First-principles data

| formula | space group | case | functional | remark | result | measured |
|---|---|---|---|---|---|---|
| KYB₁₂ | Fm3̄m, cubic | - | r2SCAN | - | energy above the convex hull 0.0 meV per atom; atomisation energy per atom 6.02 eV per atom; DOS at EF 0.05 per eV per atom; unrenormalized Sommerfeld coefficient γ0 1.5 mJ/(mol K²); calculated density 3.00 g/cc | - |
| Pd₃PtTe₈ | C2/m, monoclinic | - | r2SCAN+rVV10 | - | energy above the convex hull 1 meV per atom; atomisation energy per atom 3.66 eV per atom; DOS at EF 0.47 per eV per atom; unrenormalized Sommerfeld coefficient γ0 13.4 mJ/(mol K²); calculated density 8.65 g/cc; energy of formation including the spin-orbit interaction -0.358 eV per atom | - |
| amorphous Se₀.₄₃Ge₀.₃₈As₀.₁₉ | - | - | r2SCAN+rVV10 | a learned potential made the glass | vibrational entropy at 300 K 4.69 k_B per atom; zero-point energy per atom 27.8 meV per atom | - |
| AuSnGeTe₃ | P2₁/m, monoclinic | - | r2SCAN+rVV10 | - | energy above the convex hull 58 meV per atom; atomisation energy per atom 3.23 eV per atom; DOS at EF 0.34 per eV per atom; unrenormalized Sommerfeld coefficient γ0 4.80 mJ/(mol K²); calculated density 7.71 g/cc; energy of formation including the spin-orbit interaction -0.083 eV per atom | - |
| Pt₄NiGa(010) surface | Cmmm, orthorhombic | 11.1 Å slab | PBEsol+DMFT | - | Sommerfeld coefficient γ 22.236 mJ/(mol K²) | - |
| ErZn11Al | C2/m | - | r2SCAN | - | energy above the convex hull 7 meV per atom; DOS at EF 0.21 per eV per atom; unrenormalized Sommerfeld coefficient γ0 6.5 mJ/(mol K²); calculated density 7.70 g/cc | - |
| CaMnBi₂ | P4/nmm, tetragonal | - | r2SCAN+rVV10 | - | energy above the convex hull 0.0 meV per atom; atomisation energy per atom 3.21 eV per atom; DOS at EF 0.23 per eV per atom; unrenormalized Sommerfeld coefficient γ0 2.16 mJ/(mol K²); calculated density 7.71 g/cc; energy of formation including the spin-orbit interaction -0.497 eV per atom | Sommerfeld coefficient 6.8 mJ/(mol K²) (relaxation calorimetry) |
| Ni₅Si | Cm, monoclinic | - | r2SCAN | - | energy above the convex hull 108 meV per atom; atomisation energy per atom 4.84 eV per atom; DOS at EF 1.10 per eV per atom; unrenormalized Sommerfeld coefficient γ0 15.54 mJ/(mol K²); calculated density 8.47 g/cc | - |
| SrB₅O₇F₃ | Cmc2₁, orthorhombic | - | r2SCAN | - | isochoric heat capacity CV at T = 50 K 35 J/(mol K); isochoric heat capacity CV at T = 100 K 85 J/(mol K); isochoric heat capacity CV at T = 200 K 160 J/(mol K); isochoric heat capacity CV at T = 298 K 219 J/(mol K); isochoric heat capacity CV at T = 600 K 322 J/(mol K); isochoric heat capacity CV at T = 1000 K 366 J/(mol K) | - |
| Cu3Sn with Ga on 4 of 10 Sn sites | - | - | r2SCAN | - | volumetric change from elements to compound -9.17 %; ΔfH -0.0389 eV/atom; reaction energy for formation from competing phases 0.015 eV/atom | - |
| MgIn2Al | I-4m2 | - | r2SCAN | - | energy above the convex hull 111 meV per atom; atomisation energy per atom 2.49 eV per atom; DOS at EF 0.38 per eV per atom; unrenormalized Sommerfeld coefficient γ0 3.60 mJ/(mol K²); calculated density 5.32 g/cc | - |
| TiTaMo₅ | Fmm2, orthorhombic | - | PBEsol+DMFT | - | Sommerfeld coefficient γ 15.918 mJ/(mol K²) | - |
| Y₂PdAu | Amm2, orthorhombic | - | r2SCAN | - | energy above the convex hull 0.0 meV per atom; atomisation energy per atom 4.88 eV per atom; DOS at EF 0.56 per eV per atom; unrenormalized Sommerfeld coefficient γ0 5.28 mJ/(mol K²); calculated density 8.64 g/cc; energy of formation including the spin-orbit interaction -0.963 eV per atom | - |
| PdCu₁₄Si | Amm2, orthorhombic | - | r2SCAN | - | energy above the convex hull 29 meV per atom; atomisation energy per atom 4.00 eV per atom; DOS at EF 0.31 per eV per atom; unrenormalized Sommerfeld coefficient γ0 11.8 mJ/(mol K²); calculated density 9.06 g/cc | - |
| TiIrCu | Cmcm, orthorhombic | - | r2SCAN | - | energy above the convex hull 99 meV per atom; atomisation energy per atom 5.77 eV per atom; DOS at EF 0.74 per eV per atom; unrenormalized Sommerfeld coefficient γ0 5.22 mJ/(mol K²); calculated density 11.62 g/cc; energy of formation including the spin-orbit interaction -0.535 eV per atom | - |
| BaFeO3 | P63/mmc | - | r2SCAN+U | - | energy above the convex hull 28 meV per atom; DOS at EF 0.08 per eV per atom; unrenormalized Sommerfeld coefficient γ0 0.90 mJ/(mol K²); calculated density 6.13 g/cc | BaFeO3 (perovskite type): density 6.303 g/cm³ (X-ray cell volume) |
| La₂Au | C2/m, monoclinic | - | r2SCAN | - | energy above the convex hull 46 meV per atom; atomisation energy per atom 4.35 eV per atom; DOS at EF 0.83 per eV per atom; unrenormalized Sommerfeld coefficient γ0 5.85 mJ/(mol K²); calculated density 8.59 g/cc; energy of formation including the spin-orbit interaction -0.603 eV per atom | - |
| Pt₄NiAg(110) surface | P4/mmm, tetragonal | 3.9 Å slab | PBEsol+DMFT | - | Sommerfeld coefficient γ 35.904 mJ/(mol K²) | - |
| CaYbZn₄ | Imm2, orthorhombic | - | r2SCAN | - | energy above the convex hull 4 meV per atom; atomisation energy per atom 2.01 eV per atom; DOS at EF 0.63 per eV per atom; unrenormalized Sommerfeld coefficient γ0 8.94 mJ/(mol K²); calculated density 6.54 g/cc; energy of formation including the spin-orbit interaction -0.354 eV per atom | - |
| Pd₄Au₃In | I4/mmm, tetragonal | - | r2SCAN | - | energy above the convex hull 0.0 meV per atom; atomisation energy per atom 3.95 eV per atom; DOS at EF 0.17 per eV per atom; unrenormalized Sommerfeld coefficient γ0 3.28 mJ/(mol K²); calculated density 14.31 g/cc; energy of formation including the spin-orbit interaction -0.316 eV per atom | - |
| Nb₃WFe₈ | P3m1, trigonal | - | r2SCAN | - | energy above the convex hull 44 meV per atom; atomisation energy per atom 5.37 eV per atom; DOS at EF 0.80 per eV per atom; unrenormalized Sommerfeld coefficient γ0 22.6 mJ/(mol K²); calculated density 9.30 g/cc; energy of formation including the spin-orbit interaction 0.017 eV per atom | - |
| Hf2Ni2Si3 | Cmcm | - | r2SCAN | - | energy above the convex hull 52 meV per atom; atomisation energy per atom 5.91 eV per atom; DOS at EF 0.36 per eV per atom; unrenormalized Sommerfeld coefficient γ0 5.88 mJ/(mol K²); calculated density 9.26 g/cc; energy of formation including the spin-orbit interaction -0.758 eV per atom | - |
| Fe(C₃H₆O)₂(SCN)₂ | P1̄, triclinic | - | r2SCAN+rVV10 | - | isochoric heat capacity CV at T = 50 K 84 J/(mol K); isochoric heat capacity CV at T = 100 K 173 J/(mol K); isochoric heat capacity CV at T = 200 K 259 J/(mol K); isochoric heat capacity CV at T = 298 K 316 J/(mol K); isochoric heat capacity CV at T = 600 K 440 J/(mol K); isochoric heat capacity CV at T = 1000 K 532 J/(mol K) | - |
| CsMoSeO₆ | P312, trigonal | - | PBEsol+DMFT | - | Sommerfeld coefficient γ 4.860 mJ/(mol K²) | - |